DFT results

We ran r2SCAN meta-GGA on ScZr2Ru (Imm2) and found that its absorptive part of the interband relative permittivity at 3 eV is 15 and its absorptive part of the interband relative permittivity at 5 eV is 10.
We ran r2SCAN meta-GGA on AgSe2 (Pa-3) and found that its absorptive part of the interband relative permittivity at 0.5 eV is 20, its absorptive part of the interband relative permittivity at 0.75 eV is 12, its absorptive part of the interband relative permittivity at 1 eV is 7.8, its absorptive part of the interband relative permittivity at 1.25 eV is 3.9, its absorptive part of the interband relative permittivity at 1.5 eV is 2.4 and its absorptive part of the interband relative permittivity at 2 eV is 2.1.
When Ni2RhSe2 (P-1) is calculated with r2SCAN meta-GGA, the absorptive part of the interband relative permittivity at 0.5 eV is 86, the absorptive part of the interband relative permittivity at 0.75 eV is 56, the absorptive part of the interband relative permittivity at 1 eV is 44, the absorptive part of the interband relative permittivity at 1.25 eV is 38, the absorptive part of the interband relative permittivity at 1.5 eV is 32 and the absorptive part of the interband relative permittivity at 2 eV is 21.
When LaMg2Ga4 (Immm) is calculated with r2SCAN meta-GGA, the absorptive part of the interband relative permittivity at 0.5 eV is 29, the absorptive part of the interband relative permittivity at 0.75 eV is 31, the absorptive part of the interband relative permittivity at 1 eV is 26, the absorptive part of the interband relative permittivity at 1.25 eV is 20, the absorptive part of the interband relative permittivity at 1.5 eV is 22 and the absorptive part of the interband relative permittivity at 2 eV is 22.
When MgTa2B6 (P6/mmm) is calculated with r2SCAN meta-GGA, the absorptive part of the interband relative permittivity at 0.5 eV is 44, the absorptive part of the interband relative permittivity at 0.75 eV is 32, the absorptive part of the interband relative permittivity at 1 eV is 26, the absorptive part of the interband relative permittivity at 1.25 eV is 27, the absorptive part of the interband relative permittivity at 1.5 eV is 26 and the absorptive part of the interband relative permittivity at 2 eV is 23.
We ran r2SCAN meta-GGA on SrNiPdGa (R3m) and found that its absorptive part of the interband relative permittivity at 0.5 eV is 23, its absorptive part of the interband relative permittivity at 0.75 eV is 8.9, its absorptive part of the interband relative permittivity at 1 eV is 7.5, its absorptive part of the interband relative permittivity at 1.25 eV is 19, its absorptive part of the interband relative permittivity at 1.5 eV is 12 and its absorptive part of the interband relative permittivity at 2 eV is 10.
We ran r2SCAN meta-GGA on Zr3Al3Si2 (P-62m) and found that its absorptive part of the interband relative permittivity at 0.5 eV is 25, its absorptive part of the interband relative permittivity at 0.75 eV is 60, its absorptive part of the interband relative permittivity at 1 eV is 40, its absorptive part of the interband relative permittivity at 1.25 eV is 29, its absorptive part of the interband relative permittivity at 1.5 eV is 26 and its absorptive part of the interband relative permittivity at 2 eV is 24.
We ran r2SCAN meta-GGA on CaSc4In5 (P4/mmm) and found that its absorptive part of the interband relative permittivity at 3 eV is 12 and its absorptive part of the interband relative permittivity at 5 eV is 9.7.
When SrPt5P2 (Immm) is calculated with r2SCAN meta-GGA, the absorptive part of the interband relative permittivity at 3 eV is 9.7 and the absorptive part of the interband relative permittivity at 5 eV is 7.2.
When Ca2Ga3Sn (Cm) is calculated with r2SCAN meta-GGA, the absorptive part of the interband relative permittivity at 0.5 eV is 59, the absorptive part of the interband relative permittivity at 0.75 eV is 43, the absorptive part of the interband relative permittivity at 1 eV is 32, the absorptive part of the interband relative permittivity at 1.25 eV is 30, the absorptive part of the interband relative permittivity at 1.5 eV is 25 and the absorptive part of the interband relative permittivity at 2 eV is 19.
We ran r2SCAN meta-GGA on HfNb3C2As2 (P3m1) and found that its absorptive part of the interband relative permittivity at 3 eV is 14 and its absorptive part of the interband relative permittivity at 5 eV is 11.
When Sc4Ru3Si (P4/mmm) is calculated with r2SCAN meta-GGA, the absorptive part of the interband relative permittivity at 0.5 eV is 36, the absorptive part of the interband relative permittivity at 0.75 eV is 12, the absorptive part of the interband relative permittivity at 1 eV is 9.1, the absorptive part of the interband relative permittivity at 1.25 eV is 20, the absorptive part of the interband relative permittivity at 1.5 eV is 33 and the absorptive part of the interband relative permittivity at 2 eV is 16.
When TaMnCoIr (Pmmm) is calculated with r2SCAN meta-GGA, the absorptive part of the interband relative permittivity at 3 eV is 25 and the absorptive part of the interband relative permittivity at 5 eV is 14.
We ran r2SCAN meta-GGA on SrPdSi (P21/c) and found that its absorptive part of the interband relative permittivity at 3 eV is 8.1 and its absorptive part of the interband relative permittivity at 5 eV is 4.9.
When YGa2Ge2 (P-3m1) is calculated with r2SCAN meta-GGA, the absorptive part of the interband relative permittivity at 0.5 eV is 22, the absorptive part of the interband relative permittivity at 0.75 eV is 17, the absorptive part of the interband relative permittivity at 1 eV is 20, the absorptive part of the interband relative permittivity at 1.25 eV is 26, the absorptive part of the interband relative permittivity at 1.5 eV is 26 and the absorptive part of the interband relative permittivity at 2 eV is 22.
We ran r2SCAN meta-GGA on SrCaSn6 (P4/mmm) and found that its absorptive part of the interband relative permittivity at 3 eV is 5.7 and its absorptive part of the interband relative permittivity at 5 eV is 5.0.
When La2NiPt3P4 (P-4m2) is calculated with r2SCAN meta-GGA, the absorptive part of the interband relative permittivity at 0.5 eV is 37, the absorptive part of the interband relative permittivity at 0.75 eV is 33, the absorptive part of the interband relative permittivity at 1 eV is 30, the absorptive part of the interband relative permittivity at 1.25 eV is 19, the absorptive part of the interband relative permittivity at 1.5 eV is 17 and the absorptive part of the interband relative permittivity at 2 eV is 14.
We ran r2SCAN meta-GGA on Ni6Sb2P (P-62m) and found that its absorptive part of the interband relative permittivity at 3 eV is 8.8 and its absorptive part of the interband relative permittivity at 5 eV is 8.9.
When La4BiAsSe2 (P2/m) is calculated with r²SCAN+rVV10, the absorptive part of the interband relative permittivity at 0.5 eV is 13, the absorptive part of the interband relative permittivity at 0.75 eV is 5.8, the absorptive part of the interband relative permittivity at 1 eV is 2.7, the absorptive part of the interband relative permittivity at 1.25 eV is 1.4, the absorptive part of the interband relative permittivity at 1.5 eV is 1.2 and the absorptive part of the interband relative permittivity at 2 eV is 4.3.
When Sc3C2Sb (P63/mmc) is calculated with r2SCAN meta-GGA, the absorptive part of the interband relative permittivity at 3 eV is 9.9 and the absorptive part of the interband relative permittivity at 5 eV is 7.9.
We ran r2SCAN meta-GGA on VCoRuSi (F-43m) and found that its absorptive part of the interband relative permittivity at 0.5 eV is 25, its absorptive part of the interband relative permittivity at 0.75 eV is 25, its absorptive part of the interband relative permittivity at 1 eV is 29, its absorptive part of the interband relative permittivity at 1.25 eV is 19, its absorptive part of the interband relative permittivity at 1.5 eV is 12 and its absorptive part of the interband relative permittivity at 2 eV is 12.
We ran r2SCAN meta-GGA on RuPt2 (Immm) and found that its absorptive part of the interband relative permittivity at 3 eV is 15 and its absorptive part of the interband relative permittivity at 5 eV is 5.0.
When V2Co9Ga (P4/mmm) is calculated with r2SCAN meta-GGA, the absorptive part of the interband relative permittivity at 0.5 eV is 64, the absorptive part of the interband relative permittivity at 0.75 eV is 62, the absorptive part of the interband relative permittivity at 1 eV is 55, the absorptive part of the interband relative permittivity at 1.25 eV is 56, the absorptive part of the interband relative permittivity at 1.5 eV is 52 and the absorptive part of the interband relative permittivity at 2 eV is 39.
When WAl6 (Cmcm) is calculated with r2SCAN meta-GGA, the absorptive part of the interband relative permittivity at 3 eV is 30 and the absorptive part of the interband relative permittivity at 5 eV is 11.
We ran r2SCAN meta-GGA on Zr2FeCu (P4/mmm) and found that its absorptive part of the interband relative permittivity at 0.5 eV is 83, its absorptive part of the interband relative permittivity at 0.75 eV is 64, its absorptive part of the interband relative permittivity at 1 eV is 33, its absorptive part of the interband relative permittivity at 1.25 eV is 26, its absorptive part of the interband relative permittivity at 1.5 eV is 18 and its absorptive part of the interband relative permittivity at 2 eV is 15.
We ran r²SCAN+rVV10 on Y6Si2Te3S (C2/m) and found that its absorptive part of the interband relative permittivity at 3 eV is 7.3 and its absorptive part of the interband relative permittivity at 5 eV is 8.9.
When Ni6Zn2B (Fm-3m) is calculated with r2SCAN meta-GGA, the absorptive part of the interband relative permittivity at 3 eV is 9.0 and the absorptive part of the interband relative permittivity at 5 eV is 7.3.
When Co5Ga3 (Cmmm) is calculated with r2SCAN meta-GGA, the absorptive part of the interband relative permittivity at 3 eV is 9.5 and the absorptive part of the interband relative permittivity at 5 eV is 7.2.
We ran r2SCAN meta-GGA on La2Ni4Cu5 (Fmmm) and found that its absorptive part of the interband relative permittivity at 3 eV is 10 and its absorptive part of the interband relative permittivity at 5 eV is 6.3.
When Y3Pt4Ge4 (Immm) is calculated with r2SCAN meta-GGA, the absorptive part of the interband relative permittivity at 0.5 eV is 18, the absorptive part of the interband relative permittivity at 0.75 eV is 17, the absorptive part of the interband relative permittivity at 1 eV is 14, the absorptive part of the interband relative permittivity at 1.25 eV is 12, the absorptive part of the interband relative permittivity at 1.5 eV is 14 and the absorptive part of the interband relative permittivity at 2 eV is 20.
When LaCu2GaSi (I4mm) is calculated with r2SCAN meta-GGA, the absorptive part of the interband relative permittivity at 0.5 eV is 17, the absorptive part of the interband relative permittivity at 0.75 eV is 26, the absorptive part of the interband relative permittivity at 1 eV is 21, the absorptive part of the interband relative permittivity at 1.25 eV is 17, the absorptive part of the interband relative permittivity at 1.5 eV is 14 and the absorptive part of the interband relative permittivity at 2 eV is 14.
When ScZn2Ga (Cmcm) is calculated with r2SCAN meta-GGA, the absorptive part of the interband relative permittivity at 3 eV is 17 and the absorptive part of the interband relative permittivity at 5 eV is 9.8.